First-principles data

amorphous Al3O3N
functional: r2SCAN+rVV10
remark: a learned potential made the glass
vibrational entropy at 300 K: 1.50 k_B per atom
zero-point vibrational energy: 92.4 meV per atom

amorphous Ta50Ti32Bi18 oxide
functional: r2SCAN+rVV10
remark: a learned potential made the glass
vibrational entropy at 300 K: 2.49 k_B per atom
zero-point vibrational energy: 69.2 meV per atom

a-Sb<sub>15</sub>Te<sub>85</sub>
functional: r2SCAN+rVV10
remark: a learned potential made the glass
vibrational entropy at 300 K: 6.23 k_B per atom
zero-point vibrational energy: 15.9 meV per atom

a-Si<sub>0.65</sub>Mg<sub>0.35</sub>O<sub>0.567</sub>N<sub>0.722</sub>
functional: r2SCAN+rVV10
remark: a learned potential made the glass
vibrational entropy at 300 K: 1.53 k_B per atom
zero-point vibrational energy: 98.9 meV per atom

a-Si<sub>10</sub>As<sub>5</sub>Te<sub>50</sub>S<sub>35</sub>
functional: r2SCAN+rVV10
remark: a learned potential made the glass; the alloy has partly unmixed
vibrational entropy at 300 K: 4.88 k_B per atom
zero-point vibrational energy: 32.2 meV per atom

amorphous In74W18Zn8 oxide
functional: r2SCAN+rVV10
remark: a learned potential made the glass
vibrational entropy at 300 K: 2.69 k_B per atom
zero-point vibrational energy: 63.6 meV per atom

amorphous 27Bi<sub>2</sub>O<sub>3</sub>–8.1Ta<sub>2</sub>O<sub>5</sub>–64.9TeO<sub>2</sub> (mol%)
functional: r2SCAN+rVV10
remark: a learned potential made the glass
vibrational entropy at 300 K: 3.13 k_B per atom
zero-point vibrational energy: 57.9 meV per atom

amorphous In90Si10 oxide
functional: r2SCAN+rVV10
remark: a learned potential made the glass
vibrational entropy at 300 K: 2.62 k_B per atom
zero-point vibrational energy: 64.8 meV per atom

amorphous Fe57B25P18
functional: r²SCAN
remark: a learned potential made the glass
vibrational entropy at 300 K: 2.73 k_B per atom
zero-point vibrational energy: 55.7 meV per atom

Ni<sub>70</sub>Pd<sub>30</sub> metallic glass
functional: r²SCAN
remark: a learned potential made the glass; some cells are partly ordered
vibrational entropy at 300 K: 3.99 k_B per atom
zero-point vibrational energy: 32.4 meV per atom

a-Ge<sub>32</sub>Sb<sub>27</sub>Se<sub>41</sub>
functional: r2SCAN+rVV10
remark: a learned potential made the glass
vibrational entropy at 300 K: 5.04 k_B per atom
zero-point vibrational energy: 24.6 meV per atom

a-As<sub>35</sub>Te<sub>65</sub>
functional: r2SCAN+rVV10
remark: a learned potential made the glass
vibrational entropy at 300 K: 5.76 k_B per atom
zero-point vibrational energy: 19.8 meV per atom

an amorphous solid of 49.0% Na2O, 1.0% La2O3, 50.0% B2O3 by moles
functional: r2SCAN+rVV10
remark: a learned potential made the glass
vibrational entropy at 300 K: 2.27 k_B per atom
zero-point vibrational energy: 96.6 meV per atom

amorphous 76.4SiO<sub>2</sub>–12.4B<sub>2</sub>O<sub>3</sub>–11.2MgO (mol%)
functional: r2SCAN+rVV10
remark: a learned potential made the glass; the cells have voids
vibrational entropy at 300 K: 1.72 k_B per atom
zero-point vibrational energy: 107 meV per atom

a-Y<sub>18.18</sub>Hf<sub>18.18</sub>O<sub>63.64</sub>
functional: r2SCAN+rVV10
remark: a learned potential made the glass
vibrational entropy at 300 K: 2.54 k_B per atom
zero-point vibrational energy: 63.2 meV per atom

a-Si<sub>0.65</sub>Al<sub>0.3</sub>Y<sub>0.05</sub>O<sub>0.644</sub>N<sub>0.787</sub>
functional: r2SCAN+rVV10
remark: a learned potential made the glass
vibrational entropy at 300 K: 1.47 k_B per atom
zero-point vibrational energy: 102 meV per atom

a-As<sub>26</sub>Ge<sub>20</sub>Se<sub>54</sub>
functional: r2SCAN+rVV10
remark: a learned potential made the glass
vibrational entropy at 300 K: 4.80 k_B per atom
zero-point vibrational energy: 28.0 meV per atom

a-B<sub>42</sub>H<sub>23</sub>Si<sub>23</sub>N<sub>12</sub> (1.703 g/cc)
functional: r2SCAN+rVV10
remark: a learned potential made the glass
vibrational entropy at 300 K: 1.24 k_B per atom
zero-point vibrational energy: 140 meV per atom

amorphous 53.8In<sub>2</sub>O<sub>3</sub>–46.2SnO<sub>2</sub> (mol%)
functional: r2SCAN+rVV10
remark: a learned potential made the glass
vibrational entropy at 300 K: 2.61 k_B per atom
zero-point vibrational energy: 62.8 meV per atom

a-Hf<sub>0.44</sub>Zr<sub>0.35</sub>Y<sub>0.21</sub>O<sub>1.676</sub>N<sub>0.146</sub>
functional: r2SCAN+rVV10
remark: a learned potential made the glass
vibrational entropy at 300 K: 2.42 k_B per atom
zero-point vibrational energy: 66.0 meV per atom

Co<sub>62</sub>P<sub>24</sub>Y<sub>8</sub>Si<sub>6</sub> metallic glass
functional: r²SCAN
remark: a learned potential made the glass
vibrational entropy at 300 K: 3.18 k_B per atom
zero-point vibrational energy: 44.0 meV per atom

amorphous Si76B24 oxide
functional: r2SCAN+rVV10
remark: a learned potential made the glass
vibrational entropy at 300 K: 1.65 k_B per atom
zero-point vibrational energy: 110 meV per atom

amorphous In57Ga33Sn10 oxide
functional: r2SCAN+rVV10
remark: a learned potential made the glass
vibrational entropy at 300 K: 2.55 k_B per atom
zero-point vibrational energy: 64.6 meV per atom

amorphous 71SiO<sub>2</sub>–29BaO (mol%)
functional: r2SCAN+rVV10
remark: a learned potential made the glass
vibrational entropy at 300 K: 2.23 k_B per atom
zero-point vibrational energy: 90.1 meV per atom

amorphous 41.8La<sub>2</sub>O<sub>3</sub>–44HfO<sub>2</sub>–7.1PbO–7.1TeO<sub>2</sub> (mol%)
functional: r2SCAN+rVV10
remark: a learned potential made the glass
vibrational entropy at 300 K: 3.01 k_B per atom
zero-point vibrational energy: 54.4 meV per atom

amorphous 45.5SnO<sub>2</sub>–40.9ZnO–13.6In<sub>2</sub>O<sub>3</sub> (mol%)
functional: r2SCAN+rVV10
remark: a learned potential made the glass
vibrational entropy at 300 K: 2.59 k_B per atom
zero-point vibrational energy: 63.1 meV per atom

a-Ge<sub>29</sub>Sb<sub>14</sub>Se<sub>57</sub>
functional: r2SCAN+rVV10
remark: a learned potential made the glass
vibrational entropy at 300 K: 4.99 k_B per atom
zero-point vibrational energy: 25.5 meV per atom

a-Hf<sub>0.41</sub>Al<sub>0.39</sub>Si<sub>0.2</sub>O<sub>0.81</sub>N<sub>0.663</sub>
functional: r2SCAN+rVV10
remark: a learned potential made the glass
vibrational entropy at 300 K: 1.92 k_B per atom
zero-point vibrational energy: 84.8 meV per atom

a-Sb<sub>22</sub>Ge<sub>21</sub>As<sub>19</sub>Se<sub>38</sub>
functional: r2SCAN+rVV10
remark: a learned potential made the glass
vibrational entropy at 300 K: 4.99 k_B per atom
zero-point vibrational energy: 25.3 meV per atom

amorphous 74Ga<sub>2</sub>O<sub>3</sub>–26Al<sub>2</sub>O<sub>3</sub> (mol%)
functional: r2SCAN+rVV10
remark: a learned potential made the glass
vibrational entropy at 300 K: 2.07 k_B per atom
zero-point vibrational energy: 76.8 meV per atom

a-As<sub>20</sub>Ge<sub>15</sub>Se<sub>45</sub>Te<sub>20</sub>
functional: r2SCAN+rVV10
remark: a learned potential made the glass
vibrational entropy at 300 K: 5.12 k_B per atom
zero-point vibrational energy: 25.5 meV per atom

amorphous Sb53Ge14Se33
functional: r2SCAN+rVV10
remark: a learned potential made the glass
vibrational entropy at 300 K: 5.36 k_B per atom
zero-point vibrational energy: 21.9 meV per atom